Formula; Space group; Method; Result
tetragonal AgGaSn2; P4/mmm; r2SCAN meta-GGA; total DOS at the Fermi energy calculated with SOC 0.36 per eV per atom
rhombohedral CaLaTe2; R-3m; r2SCAN+rVV10; total DOS at the Fermi energy calculated with SOC 0.47 per eV per atom
monoclinic Hf8MnNi2; C2/m; r2SCAN meta-GGA; "total DOS at the Fermi energy calculated with SOC 0.38 per eV per atom; E_coh (SOC) 5.63 eV/atom"
cubic NiRhSnY; F-43m; r2SCAN meta-GGA; total DOS at the Fermi energy calculated with SOC 0.52 per eV per atom
orthorhombic Mn3Ni2Pt3; Immm; r2SCAN meta-GGA; "total DOS at the Fermi energy calculated with SOC 0.37 per eV per atom; E_coh (SOC) 4.77 eV/atom"
monoclinic BiRb3Sb2Sn; Cm; r2SCAN+rVV10; total DOS at the Fermi energy calculated with SOC 0.03 per eV per atom
Mg3CuSn; Pmma; r2SCAN meta-GGA; total DOS at the Fermi energy calculated with SOC 0.33 per eV per atom
monoclinic CuNi2Te3; P21/m; r2SCAN+rVV10; total DOS at the Fermi energy calculated with SOC 0.52 per eV per atom
hexagonal Au3Ba2In6; P-62m; r2SCAN meta-GGA; total DOS at the Fermi energy calculated with SOC 0.45 per eV per atom
MnPt3Ge; P-1; r2SCAN meta-GGA; total DOS at the Fermi energy calculated with SOC 0.30 per eV per atom
tetragonal AuLaMg2Pt; I4mm; r2SCAN meta-GGA; total DOS at the Fermi energy calculated with SOC 0.54 per eV per atom
cubic O6RbTe2; Fd-3m; r2SCAN meta-GGA; total DOS at the Fermi energy calculated with SOC 0.04 per eV per atom
tetragonal HfMoTa2; P4/mmm; r2SCAN meta-GGA; total DOS at the Fermi energy calculated with SOC 1.17 per eV per atom
BaPt2Ga; R-3m; r2SCAN meta-GGA; total DOS at the Fermi energy calculated with SOC 0.48 per eV per atom
orthorhombic Ga2Pd7Pt2; Imm2; r2SCAN meta-GGA; total DOS at the Fermi energy calculated with SOC 0.58 per eV per atom
tetragonal AuNSc2V; P4/mmm; r2SCAN meta-GGA; total DOS at the Fermi energy calculated with SOC 0.41 per eV per atom
trigonal CuNb2Te4; P3m1; r2SCAN+rVV10; total DOS at the Fermi energy calculated with SOC 0.48 per eV per atom
tetragonal CrIr3Rh12; P4/mmm; r2SCAN meta-GGA; "total DOS at the Fermi energy calculated with SOC 1.05 per eV per atom; E_coh (SOC) 5.41 eV/atom"
orthorhombic Au2NbTa; Cmm2; r2SCAN meta-GGA; total DOS at the Fermi energy calculated with SOC 0.65 per eV per atom
orthorhombic InPd2Pt3; Fddd; r2SCAN meta-GGA; total DOS at the Fermi energy calculated with SOC 0.69 per eV per atom
NiPt5Ag2; I4/mmm; r2SCAN meta-GGA; total DOS at the Fermi energy calculated with SOC 0.92 per eV per atom
In3Te; Imma; r2SCAN+rVV10; total DOS at the Fermi energy calculated with SOC 0.36 per eV per atom
cubic IrZn6; Fm-3m; r2SCAN meta-GGA; "total DOS at the Fermi energy calculated with SOC 0.30 per eV per atom; E_coh (SOC) 2.33 eV/atom"
cubic Cu4PtY; F-43m; r2SCAN meta-GGA; "total DOS at the Fermi energy calculated with SOC 0.67 per eV per atom; E_coh (SOC) 4.54 eV/atom"
rhombohedral AsPu2Rh3; R-3m; r2SCAN meta-GGA; total DOS at the Fermi energy calculated with SOC 0.81 per eV per atom
ZrTa2Ir9; P4/mmm; r2SCAN meta-GGA; "total DOS at the Fermi energy calculated with SOC 0.43 per eV per atom; E_coh (SOC) 7.28 eV/atom"
tetragonal Bi3GeIn12; P4/mmm; r2SCAN meta-GGA; total DOS at the Fermi energy calculated with SOC 0.50 per eV per atom
tetragonal IrLa2MgSr; P4/mmm; r2SCAN meta-GGA; total DOS at the Fermi energy calculated with SOC 0.52 per eV per atom
monoclinic Fe2Hf2Zr3; C2/m; r2SCAN meta-GGA; "total DOS at the Fermi energy calculated with SOC 1.01 per eV per atom; E_coh (SOC) 5.43 eV/atom"
Sc5Rh4Pt; P4/mmm; r2SCAN meta-GGA; "total DOS at the Fermi energy calculated with SOC 0.41 per eV per atom; E_coh (SOC) 5.73 eV/atom"
trigonal La3SnZn2; P-3m1; r2SCAN meta-GGA; total DOS at the Fermi energy calculated with SOC 0.86 per eV per atom
monoclinic Ca5Pt; C2/m; r2SCAN meta-GGA; "total DOS at the Fermi energy calculated with SOC 0.65 per eV per atom; E_coh (SOC) 2.91 eV/atom"